Ca₄PuH₁₀ (calcium plutonium hydride) in R3̄m; DFT (r2SCAN); wavelength (dip in reflectance): 600 nm; reflectance (dip in reflectance): 9 %
Sr₃Rh₂P (strontium rhodium phosphide) in R3̄c; DFT (r2SCAN); wavelength (dip in reflectance): 560 nm; reflectance (dip in reflectance): 38 %
Ti-Ni-Pd compound Ti₂Ni₉Pd in P4/mmm; DFT (r2SCAN); wavelength (dip in reflectance): 610 nm; reflectance (dip in reflectance): 63 %
Mg-Ag-Zn compound Mg₃Ag₇Zn₂ in I4/mmm; DFT (r2SCAN); wavelength (dip in reflectance): 550 nm; reflectance (dip in reflectance): 67 %
LaAl2 in P6/mmm; DFT (r2SCAN); wavelength (dip in reflectance): 650 nm; reflectance (dip in reflectance): 46 %
Sc2OsTl in P4/mmm; DFT (r2SCAN); wavelength (dip in reflectance): 440 nm; reflectance (dip in reflectance): 49 %
Ti-Ta-Nb compound TiTaNb₂ in P4/mmm; DFT (r2SCAN); wavelength (dip in reflectance): 540 nm; reflectance (dip in reflectance): 44 %
LaYCo₄B₄ (lanthanum yttrium cobalt boride) in P4/mmm; DFT (r2SCAN); wavelength (dip in reflectance): 410 nm; reflectance (dip in reflectance): 36 %
Pd-Au-Zn compound Pd₂AuZn₆ in P6̄2m; DFT (r2SCAN); wavelength (dip in reflectance): 450 nm; reflectance (dip in reflectance): 51 %
ordered Hf₀.₇₅Ti₀.₂₅Ir₃ in P4/mmm; DFT (r2SCAN); wavelength (dip in reflectance): 690 nm; reflectance (dip in reflectance): 47 %
ordered BaMg₀.₅Zn₁.₅Ga₂ in P4̄m2; DFT (r2SCAN); wavelength (dip in reflectance): 630 nm; reflectance (dip in reflectance): 48 %
Nb-Co-Ru compound NbCoRu in P6₃/mmc; DFT (r2SCAN); wavelength (dip in reflectance): 470 nm; reflectance (dip in reflectance): 57 %
Ca-La-Ir-Zn compound CaLaIr₂Zn in Imm2; DFT (r2SCAN); wavelength (dip in reflectance): 420 nm; reflectance (dip in reflectance): 42 %
PtTeSe in P3m1; r2SCAN+rVV10; wavelength (dip in reflectance): 740 nm; reflectance (dip in reflectance): 53 %
Mo-Rh-Pt compound MoRhPt₂ in Pmm2; DFT (r2SCAN); wavelength (dip in reflectance): 630 nm; reflectance (dip in reflectance): 68 %
ZnAl in P4/nmm; DFT (r2SCAN); wavelength (dip in reflectance): 650 nm; reflectance (dip in reflectance): 74 %
Hf3Pt12Sn in P4/mmm; DFT (r2SCAN); wavelength (dip in reflectance): 520 nm; reflectance (dip in reflectance): 54 %
Rb₂ScSe₃ (rubidium scandium selenide) in Cmcm; r2SCAN+rVV10; wavelength (dip in reflectance): 450 nm; reflectance (dip in reflectance): 13 %
Sc-Ni-Zn compound Sc₅Ni₄Zn in P4/mmm; DFT (r2SCAN); wavelength (dip in reflectance): 540 nm; reflectance (dip in reflectance): 33 %
MgNiZn11 in C2/m; DFT (r2SCAN); wavelength (dip in reflectance): 560 nm; reflectance (dip in reflectance): 68 %
Ti₂MoFe₅B₂ (titanium molybdenum iron boride) in P4/mbm; DFT (r2SCAN); wavelength (dip in reflectance): 390 nm; reflectance (dip in reflectance): 58 %
Ra₂EuTeO₆ in Fm3̄m; DFT (r2SCAN); wavelength (dip in reflectance): 400 nm; reflectance (dip in reflectance): 10 %
Y3Ge2 in P4/mbm; DFT (r2SCAN); wavelength (dip in reflectance): 680 nm; reflectance (dip in reflectance): 42 %
LaSnO in P4/nmm; DFT (r2SCAN); wavelength (dip in reflectance): 570 nm; reflectance (dip in reflectance): 40 %